First-principles data

r²SCAN+U predicts that BiMn3O8 (space group P4332, No. 212) has a sizes of spin moments (with spin-orbit coupling, Mn) of 2.60 μB and a net spin moment (with spin-orbit coupling) of 7.99 μB per formula unit.
r²SCAN gives Y2Hf3Si4 (space group P21/c, No. 14) a resistivity times mean free path along worst axis of 31.5 ×10⁻¹⁶ Ω m².
HSE06+SOC gives Zr2NiRuSb2 (space group I-42d, No. 122) a undoped conductivity over relaxation time (a, 600 K) of 0.0018 ×10¹⁸ per Ω m s, a undoped conductivity over relaxation time (a, 900 K) of 0.060 ×10¹⁸ per Ω m s, a undoped conductivity over relaxation time (c, 600 K) of 0.0012 ×10¹⁸ per Ω m s and a undoped conductivity over relaxation time (c, 900 K) of 0.036 ×10¹⁸ per Ω m s.
r²SCAN+SOC gives Ba5TeS4 (space group C2/m, No. 12) a undoped Seebeck coefficient with scattering by density of states (900 K) of -882 μV/K.